DFT results

r2SCAN run on Y3MgSn2 (space group Immm) (remark: the magnetic order is undecided) finished: magnetization M = 0.07 Bohr magnetons per atom
r2SCAN run on FeMo2S4 (space group C2/c) finished: shear modulus = 59.8 GPa, E = 150 GPa, Poisson's ratio (μ) = 0.25, ρ_calc = 5.42 g cm⁻³, bulk modulus = 98.4 GPa, universal anisotropy = 0.59
r2SCAN run on uranium gold germanide (UAu₄Ge₂) (space group Cmmm) finished: cell volume per atom = 19.4 Å³/atom
r2SCAN run on barium gadolinium rhenium oxide (Ba₂GdReO₆) (space group Fm3̄m) finished: cell volume per atom = 15.1 Å³/atom
r2SCAN with HSE06 band edges run on CuAlGeS₄ (space group I4̄), Sb dopant on a Ge site finished: ε(+1/0) − E_v = 1.36 eV, E_c − ε(+1/0) = 1.61 eV, ε(0/-1) − E_v = 1.73 eV, E_c − ε(0/-1) = 1.24 eV
r2SCAN run on catangasite (Ca₃Ga₃TaSi₂O₁₄) (remark: signs depend on the cell's orientation) finished: clamped-ion electro-optic coefficient r11 = 0.35 pm/V, clamped-ion electro-optic coefficient r41 = 0.00 pm/V
HSE06 + SOC run on strontium silver gold oxide (Sr₂AgAuO₄) (space group C2/m), electrons finished: highest power factor normalised by the relaxation time at 300 K = 14 ×10¹⁰ W/(m K² s), highest power factor normalised by the relaxation time at 600 K = 36 ×10¹⁰ W/(m K² s), highest power factor normalised by the relaxation time at 900 K = 59 ×10¹⁰ W/(m K² s)
r2SCAN run on yttrium copper sulfide (Y₂CuS₄) (space group P2₁/c) finished: mean Bader charge on yttrium atoms = 2.02 e, mean Bader charge on copper atoms = 0.47 e, mean Bader charge on sulfur atoms = -1.13 e
r2SCAN run on intermetallic CoPt₈ (space group I4/mmm), (001)-plane biaxial strain: +0.75% finished: lattice strain Δd/d_0 of the (001) planes = -0.976 %
r2SCAN+rVV10 run on Cmcm CsCuO(100) on Fm-3m BaTe(100) finished: work per unit area to separate the interface into two free surfaces = 0.504 J/m2, d_min (film–substrate) = 2.42 Å, interface dipole barrier = -0.935 eV
HSE06 run on BaCr2PaO8 (space group P-1) finished: largest unsigned sphere-projected magnetic moment among chromium sites = 1.43 μ_B
r2SCAN+U run on chromium titanium niobium oxide (CrTiNbO₆) (space group P4₂nm) finished: magnetization M = 0.00 Bohr magnetons per atom
r2SCAN+rVV10 run on GeRu₂O₇ (space group P2₁/c) finished: magnetization M = 0.00 Bohr magnetons per atom
r2SCAN run on X1-Lu₂SiO₅, 600 K finished: upper cut-off frequency enclosing 50% of the integrated spectral thermal conductivity κ(ω) = 51 cm⁻¹, upper cut-off frequency enclosing 90% of the integrated spectral thermal conductivity κ(ω) = 249 cm⁻¹
AM05 run on CaAgCuSi2 (space group I-4m2), at 6 GPa finished: cell volume per atom = 16.2 Å³/atom
r2SCAN+rVV10 run on cobalt ruthenium sulfide (CoRuS₂) (space group P4̄m2) finished: E_exfol = 27.6 meV/Å^2, exfoliation energy = 94 meV/atom, monolayer density of states at the Fermi level = 0.32 per eV per atom, monolayer work function = 4.41 eV, out-of-plane distance between a layer's outermost nuclei = 2.55 Å
PBEsol run on copper vanadium oxide (CuVO₃) (space group Cm) (remark: doubtful) finished: ε_s = 9.7
r2SCAN run on intermetallic TaNbW (space group Cmcm) finished: unscreened intraband plasma energy = 6.97 eV, smallest principal Drude plasma energy ħω_p = 5.57 eV, first (lowest) plasmon energy = 23.06 eV, Q_LSP (−ε′/ε″) at 633 nm = 0.01, total solar absorptance of an opaque surface = 35 %, VLT (10 nm film) = 21 %
r2SCAN+rVV10 run on K2Rh2NpSe6 (space group C2/m) finished: formation energy = -1.10 eV per atom
N12 run on SnS2 (space group I41/amd), Ir substituting for Sn, 1 in 8 (remark: doubtful) finished: net spin magnetisation per cell = 0.333 μ_B, maximum local spin moment = 0.112 μ_B
HSE06 run on intermetallic YAgSn, (10-10) film, thickness ≈ 8 Å finished: calculated energy band gap = 0.00 eV
r2SCAN run on MgCN₂ (space group I4̄2d) finished: formation energy = -0.66 eV per atom; vs observed: MgCN2 (R-3m): formation enthalpy = -60.3 kcal/mol (298 K)
r2SCAN run on intermetallic Y₄Au₉Al₁₃ (space group P6̄m2) finished: nearest-neighbour Au–Al distance = 2.46 Å, nearest-neighbour Y–Au distance = 3.14 Å
r2SCAN run on ordered In₀.₀₆₂₅Ga₀.₈₇₅Al₀.₀₆₂₅ (space group Amm2) finished: Ga 4p orbital occupancy per atom = 1.8, barycentre of the filled part of the Ga 4p band referenced to the Fermi energy = -4.41 eV, Al 3p orbital occupancy per atom = 1.8, barycentre of the filled part of the Al 3p band referenced to the Fermi energy = -4.69 eV